Compound	Space group	Method	Bulk modulus B$_{0}$ [GPa]
hexagonal AgYbGe	P-62m	AM05	78
Pt3Ag2Au	P-3m1	r2SCAN	191
monoclinic ZnY$_{4}$SeS$_{2}$	P2/m	r2SCAN	78
monoclinic SnInTi$_{4}$	C2/m	r2SCAN	118
CaIr2O6	P-31m	r2SCAN	111
hexagonal Hg$_{3}$Th	P6$_{3}$/mmc	r2SCAN	82
tetragonal Au$_{2}$RhHf	P4/nmm	r2SCAN	178
hexagonal AlYAg	P6$_{3}$/mmc	HSE06	75